Formula; Space group; Functional; Result
Hf-Mo-In compound Hf2MoIn; P4/mmm; revTPSS; cell volume V (Z = 1) 77.85 Å³
indium bismuth arsenide (In2BiAs); P-4m2; SCAN+rVV10; "cell volume V 129.5 Å³; number of formula units Z 1"